First-principles data

1. alpha-dibismuth tritelluride: rev-vdW-DF2 cell volume (hexagonal axes, 15 atoms) 527.8 Å³
2. Co4AsP3O4 in #8: r2SCAN meta-GGA cell volume 262.0 Å³, number of atoms in the cell 24
3. molybdenum ferrite (Fe2MoO4) in #74: r2SCAN meta-GGA cell volume 310.2 Å³, number of formula units Z 4, volume per atom 11.08 Å³
4. Cd2SeTe in #166: DFT (PBEsol) cell volume (hexagonal axes) 297.8 Å³, number of atoms in the cell 12, volume per atom 24.81 Å³
5. MnFe2Ni in #123: MEAM (force field) cell volume 47.20 Å³, number of atoms in the cell 4
6. Hf3TiRh2 in P4mm: MS-B86bl cell volume 105.9 Å³, number of formula units Z 1
7. Sr3AsClBr2 in #123: DFT-LDA cell volume 221.6 Å³, number of formula units Z 1
8. Hf3ON3 in #123: r2SCAN meta-GGA cell volume (7 atoms) 86.03 Å³
9. Hf4CN3 in #47: HISS cell volume 93.70 Å³, number of atoms in the cell 8, volume per atom 11.71 Å³
10. SrAl2ZrO6 in P-1: r2SCAN meta-GGA cell volume 268.4 Å³, number of atoms in the cell 20
11. PbCdTe2 in Pmn21: DFT (PBE) cell volume (8 atoms) 278.7 Å³
12. MgCdTe2 in I-42d: r²SCAN+D3(BJ)+SOC cell volume 541.9 Å³, number of atoms in the cell 16
13. TaO2H in #160: DFT-LDA cell volume (hexagonal axes, Z = 3) 114.0 Å³
14. SrSc2InGe in #107: DFT (PBEsol) cell volume 257.5 Å³, number of atoms in the cell 10
15. K10Zn4Ge4Se3S14 in R3m: HSE06 hybrid DFT cell volume (hexagonal axes) 2940 Å³, number of formula units Z 3
16. InGa5AsSb5 in #8: PET-OMAD-S (machine-learned potential) cell volume 682.0 Å³, number of atoms in the cell 24